Computed values

Crystal  Symmetry  Functional  Colour CIELAB (L*)  Colour CIELAB (a*)  Colour CIELAB (b*)  Colour CIELAB (C*)
Hf4C2Se  R-3m  DFT (r2SCAN)  72  3  10  10
InZn17Mg  R3m  DFT (r2SCAN)  93  0.00  -1  1